First-principles data

trigonal BiRhTiO<sub>6</sub> (bismuth rhodium titanium oxide) (space group P312), at 300 K by r2SCAN meta-GGA (remark: metallic, and in good metals electrons carry most of the heat; the lattice part leaves out scattering by electrons, so may be too high) → lattice contribution to the thermal conductivity parallel to a 5.7 W/(m·K), b-axis lattice thermal conductivity 5.7 W/(m·K), lattice thermal conductivity along [001] 4.8 W/(m·K)
Ca3HfZr2N6 (space group C2/m), at 600 K by r2SCAN meta-GGA → κ<sub>L</sub> 4.2 W/(m·K), isotope-pure lattice thermal conductivity (LTC) 4.2 W/(m·K), lattice thermal conductivity of a polycrystal with 100 nm grains 3.4 W/(m·K), thermal diffusivity of the lattice 1.4 mm²/s, heat capacity at constant volume (C<sub>v</sub>) 2.95 MJ/(m³ K), anharmonic phonon line width in % of frequency (heat-capacity-weighted average) 5.4
MgMnSiO<sub>4</sub> olivine, at 600 K by r2SCAN+U → lattice contribution to the thermal conductivity parallel to a 1.9 W/(m·K), b-axis lattice thermal conductivity 3.7 W/(m·K), lattice thermal conductivity along [001] 4.0 W/(m·K)
Sr2NiRhO6 (space group I4/m), at 300 K by r2SCAN+U → κ<sub>L</sub> 2.2 W/(m·K), isotope-pure lattice thermal conductivity (LTC) 2.2 W/(m·K), lattice thermal conductivity of a polycrystal with 100 nm grains 2.1 W/(m·K), thermal diffusivity of the lattice 0.79 mm²/s, heat capacity at constant volume (C<sub>v</sub>) 2.82 MJ/(m³ K), anharmonic phonon line width in % of frequency (heat-capacity-weighted average) 4.5
orthorhombic MnAlSi (manganese aluminum silicide) (space group Pnma), at 300 K by r2SCAN meta-GGA → lattice contribution to the thermal conductivity parallel to a 22 W/(m·K), b-axis lattice thermal conductivity 24 W/(m·K), lattice thermal conductivity along [001] 22 W/(m·K)
monoclinic CrTeSe<sub>4</sub> (space group P2/m), at 600 K by r2SCAN+rVV10 (remark: metallic, and in good metals electrons carry most of the heat; the lattice part leaves out scattering by electrons, so may be too high) → κ<sub>L</sub> 4.0 W/(m·K), isotope-pure lattice thermal conductivity (LTC) 4.0 W/(m·K), lattice thermal conductivity of a polycrystal with 100 nm grains 2.9 W/(m·K), thermal diffusivity of the lattice 2.3 mm²/s, heat capacity at constant volume (C<sub>v</sub>) 1.71 MJ/(m³ K), anharmonic phonon line width in % of frequency (heat-capacity-weighted average) 2.2
rhombohedral Sr<sub>3</sub>RuO<sub>6</sub> (strontium ruthenium oxide) (space group R-3), at 600 K by r2SCAN meta-GGA → lattice contribution to the thermal conductivity parallel to a 2.8 W/(m·K), b-axis lattice thermal conductivity 2.8 W/(m·K), lattice thermal conductivity along [001] 2.1 W/(m·K)
rhombohedral ordered Mg<sub>0.5</sub>Hg<sub>0.5</sub>O (space group R-3m), at 600 K by r2SCAN meta-GGA → lattice contribution to the thermal conductivity parallel to a 8.1 W/(m·K), b-axis lattice thermal conductivity 8.1 W/(m·K), lattice thermal conductivity along [001] 13 W/(m·K)
NiSiF₆ (space group R-3), at a temperature of 300 K by r2SCAN+U → κ<sub>L</sub> 9.4 W/(m·K), isotope-pure lattice thermal conductivity (LTC) 9.4 W/(m·K), lattice thermal conductivity of a polycrystal with 100 nm grains 6.5 W/(m·K), thermal diffusivity of the lattice 3.3 mm²/s, heat capacity at constant volume (C<sub>v</sub>) 2.87 MJ/(m³ K), anharmonic phonon line width in % of frequency (heat-capacity-weighted average) 1.6
rhombohedral Mg<sub>2</sub>MnSnO<sub>6</sub> (magnesium manganese tin oxide) (space group R3), at 300 K by r2SCAN+U → lattice contribution to the thermal conductivity parallel to a 14 W/(m·K), b-axis lattice thermal conductivity 14 W/(m·K), lattice thermal conductivity along [001] 15 W/(m·K)
tetragonal ZnGaAlTe<sub>4</sub> (zinc gallium aluminum telluride) (space group I-4), at 300 K by r2SCAN+rVV10 → κ<sub>L</sub> 6.2 W/(m·K), isotope-pure lattice thermal conductivity (LTC) 6.4 W/(m·K), lattice thermal conductivity of a polycrystal with 100 nm grains 3.2 W/(m·K), thermal diffusivity of the lattice 4.8 mm²/s, heat capacity at constant volume (C<sub>v</sub>) 1.30 MJ/(m³ K), anharmonic phonon line width in % of frequency (heat-capacity-weighted average) 0.82
monoclinic SrPO<sub>3</sub>F (space group P2<sub>1</sub>/c), at 300 K by r2SCAN meta-GGA → κ<sub>L</sub> 1.9 W/(m·K), isotope-pure lattice thermal conductivity (LTC) 1.9 W/(m·K), lattice thermal conductivity of a polycrystal with 100 nm grains 1.7 W/(m·K), thermal diffusivity of the lattice 0.91 mm²/s, heat capacity at constant volume (C<sub>v</sub>) 2.14 MJ/(m³ K), anharmonic phonon line width in % of frequency (heat-capacity-weighted average) 2.5
orthorhombic GeSbS (space group Pnna), at 600 K by r2SCAN+rVV10 → κ<sub>L</sub> 1.1 W/(m·K), isotope-pure lattice thermal conductivity (LTC) 1.2 W/(m·K), lattice thermal conductivity of a polycrystal with 100 nm grains 0.81 W/(m·K), thermal diffusivity of the lattice 0.81 mm²/s, heat capacity at constant volume (C<sub>v</sub>) 1.41 MJ/(m³ K), anharmonic phonon line width in % of frequency (heat-capacity-weighted average) 3.1
InGa2MoO6 (space group C2/c), at 300 K by r2SCAN+U → κ<sub>L</sub> 21 W/(m·K), isotope-pure lattice thermal conductivity (LTC) 21 W/(m·K), lattice thermal conductivity of a polycrystal with 100 nm grains 8.7 W/(m·K), thermal diffusivity of the lattice 8.1 mm²/s, heat capacity at constant volume (C<sub>v</sub>) 2.57 MJ/(m³ K), anharmonic phonon line width in % of frequency (heat-capacity-weighted average) 0.80
CrSiF6 (space group P-1), at 300 K by r2SCAN+U → κ<sub>L</sub> 4.1 W/(m·K), isotope-pure lattice thermal conductivity (LTC) 4.1 W/(m·K), lattice thermal conductivity of a polycrystal with 100 nm grains 3.4 W/(m·K), thermal diffusivity of the lattice 1.5 mm²/s, heat capacity at constant volume (C<sub>v</sub>) 2.66 MJ/(m³ K), anharmonic phonon line width in % of frequency (heat-capacity-weighted average) 2.7
AuIrS2 (space group R-3m), at 600 K by r2SCAN meta-GGA → κ<sub>L</sub> 16 W/(m·K), isotope-pure lattice thermal conductivity (LTC) 16 W/(m·K), lattice thermal conductivity of a polycrystal with 100 nm grains 9.0 W/(m·K), thermal diffusivity of the lattice 7.7 mm²/s, heat capacity at constant volume (C<sub>v</sub>) 2.08 MJ/(m³ K), anharmonic phonon line width in % of frequency (heat-capacity-weighted average) 1.1
orthorhombic RuTe<sub>2</sub>, at 600 K by r2SCAN meta-GGA → κ<sub>L</sub> 12 W/(m·K), isotope-pure lattice thermal conductivity (LTC) 12 W/(m·K), lattice thermal conductivity of a polycrystal with 100 nm grains 7.8 W/(m·K), thermal diffusivity of the lattice 6.5 mm²/s, heat capacity at constant volume (C<sub>v</sub>) 1.77 MJ/(m³ K), anharmonic phonon line width in % of frequency (heat-capacity-weighted average) 0.52
monoclinic Cu<sub>2</sub>HfTe<sub>2</sub>Se (space group C2/m), at 300 K by r2SCAN meta-GGA → lattice contribution to the thermal conductivity parallel to a 2.1 W/(m·K), b-axis lattice thermal conductivity 3.8 W/(m·K), lattice thermal conductivity along [001] 1.5 W/(m·K)
monoclinic Ca<sub>2</sub>Zn<sub>2</sub>As<sub>3</sub> (calcium zinc arsenide) (space group C2/m), at 300 K by r2SCAN meta-GGA → lattice contribution to the thermal conductivity parallel to a 1.7 W/(m·K), b-axis lattice thermal conductivity 3.1 W/(m·K), lattice thermal conductivity along [001] 2.1 W/(m·K)
rhombohedral CdGa<sub>4</sub>As<sub>4</sub>S (space group R3m), at 300 K by r2SCAN meta-GGA → lattice contribution to the thermal conductivity parallel to a 19 W/(m·K), b-axis lattice thermal conductivity 19 W/(m·K), lattice thermal conductivity along [001] 9.5 W/(m·K)
r-BS (space group R-3m), at 600 K by r2SCAN+rVV10 → κ<sub>L</sub> 64 W/(m·K), isotope-pure lattice thermal conductivity (LTC) 67 W/(m·K), lattice thermal conductivity of a polycrystal with 100 nm grains 33 W/(m·K), thermal diffusivity of the lattice 24 mm²/s, heat capacity at constant volume (C<sub>v</sub>) 2.63 MJ/(m³ K), anharmonic phonon line width in % of frequency (heat-capacity-weighted average) 0.67
monoclinic KLiYF<sub>5</sub> (potassium lithium yttrium fluoride) (space group P2<sub>1</sub>/c), at 300 K by r2SCAN meta-GGA → lattice contribution to the thermal conductivity parallel to a 2.1 W/(m·K), b-axis lattice thermal conductivity 1.6 W/(m·K), lattice thermal conductivity along [001] 2.2 W/(m·K)
black ZnP<sub>2</sub>, at 600 K by r2SCAN meta-GGA → κ<sub>L</sub> 8.4 W/(m·K), isotope-pure lattice thermal conductivity (LTC) 8.5 W/(m·K), lattice thermal conductivity of a polycrystal with 100 nm grains 3.6 W/(m·K), thermal diffusivity of the lattice 4.2 mm²/s, heat capacity at constant volume (C<sub>v</sub>) 2.02 MJ/(m³ K), anharmonic phonon line width in % of frequency (heat-capacity-weighted average) 2.0
cubic Ga<sub>4</sub>As<sub>3</sub>N (space group P-43m), at 300 K by r2SCAN meta-GGA (remark: metallic, and in good metals electrons carry most of the heat; the lattice part leaves out scattering by electrons, so may be too high) → κ<sub>L</sub> 21 W/(m·K), isotope-pure lattice thermal conductivity (LTC) 22 W/(m·K), lattice thermal conductivity of a polycrystal with 100 nm grains 9.3 W/(m·K), thermal diffusivity of the lattice 11 mm²/s, heat capacity at constant volume (C<sub>v</sub>) 1.92 MJ/(m³ K), anharmonic phonon line width in % of frequency (heat-capacity-weighted average) 0.63
tetragonal CuAlSnSe<sub>4</sub> (copper aluminum tin selenide) (space group I-4), at 300 K by r2SCAN+rVV10 → lattice contribution to the thermal conductivity parallel to a 4.6 W/(m·K), b-axis lattice thermal conductivity 4.6 W/(m·K), lattice thermal conductivity along [001] 6.0 W/(m·K)
tetragonal Ba-Ca-Sn compound BaCaSn (space group P4/nmm), at 600 K by r2SCAN meta-GGA → κ<sub>L</sub> 1.0 W/(m·K), isotope-pure lattice thermal conductivity (LTC) 1.0 W/(m·K), lattice thermal conductivity of a polycrystal with 100 nm grains 0.85 W/(m·K), thermal diffusivity of the lattice 0.96 mm²/s, heat capacity at constant volume (C<sub>v</sub>) 1.06 MJ/(m³ K), anharmonic phonon line width in % of frequency (heat-capacity-weighted average) 4.3
perovskite TmVO<sub>3</sub>, at 600 K by r2SCAN+U → lattice contribution to the thermal conductivity parallel to a 3.3 W/(m·K), b-axis lattice thermal conductivity 2.9 W/(m·K), lattice thermal conductivity along [001] 3.1 W/(m·K)
monoclinic Mg<sub>2</sub>CdO<sub>3</sub> (magnesium cadmium oxide) (space group Cc), at 300 K by r2SCAN meta-GGA → lattice contribution to the thermal conductivity parallel to a 18 W/(m·K), b-axis lattice thermal conductivity 14 W/(m·K), lattice thermal conductivity along [001] 18 W/(m·K)
monoclinic Ba<sub>2</sub>GeTe<sub>2</sub>Se<sub>2</sub> (space group P2<sub>1</sub>/m), at 600 K by r2SCAN+rVV10 → lattice contribution to the thermal conductivity parallel to a 0.47 W/(m·K), b-axis lattice thermal conductivity 0.53 W/(m·K), lattice thermal conductivity along [001] 0.51 W/(m·K)
gittinsite (CaZrSi<sub>2</sub>O<sub>7</sub>), at 300 K by r2SCAN meta-GGA → κ<sub>L</sub> 3.3 W/(m·K), isotope-pure lattice thermal conductivity (LTC) 3.3 W/(m·K), lattice thermal conductivity of a polycrystal with 100 nm grains 2.7 W/(m·K), thermal diffusivity of the lattice 1.5 mm²/s, heat capacity at constant volume (C<sub>v</sub>) 2.25 MJ/(m³ K), anharmonic phonon line width in % of frequency (heat-capacity-weighted average) 3.2
orthorhombic SrLu<sub>2</sub>O<sub>4</sub> (strontium lutetium oxide) (space group Cmcm), at 300 K by r2SCAN meta-GGA → lattice contribution to the thermal conductivity parallel to a 12 W/(m·K), b-axis lattice thermal conductivity 7.9 W/(m·K), lattice thermal conductivity along [001] 6.3 W/(m·K)
orthorhombic Co<sub>2</sub>(SeO<sub>3</sub>)F<sub>2</sub> (space group Pnma), at 300 K by r2SCAN+U → lattice contribution to the thermal conductivity parallel to a 4.7 W/(m·K), b-axis lattice thermal conductivity 6.6 W/(m·K), lattice thermal conductivity along [001] 4.0 W/(m·K)